Simulation summary

phonons alone in PBEsol, with the spins held in order, at 300 K run on Fe3GaGe2 (space group P6/mmm) finished: phonon-limited electron mean free path at 300 K = 5.2 nm, ρph(300 K) = 36.42 μΩ-cm